compound  symmetry  case  theory  remark  result
NaLiMgCl4  Imma  -  HSE06 hybrid DFT  -  volume 23.0 Å^3/atom
CuScHfS4  Imma  holes  r2SCAN with spin–orbit coupling  The undoped crystal's own electrons and holes change the coefficient by 10 μV/K or more up to 10¹⁸ per cm³ at 300 K, up to 10¹⁹ at 600 K and up to 10²⁰ at 900 K, and the second set's often at heavier doping and lower temperature too. Those values, of which some even have their sign reversed, hang on the gap, and on giving electrons and holes the same relaxation time. r2SCAN usually makes a gap too narrow. HSE06 gives these bands a gap of 0.89 eV  S at carrier concentration 1e+18 cm⁻³ and T = 900 K -24 uV/K; S at carrier concentration 1e+19 cm⁻³ and T = 900 K 35 uV/K; S at carrier concentration 1e+20 cm⁻³ and T = 900 K 253 uV/K; S at carrier concentration 1e+21 cm⁻³ and T = 900 K 128 uV/K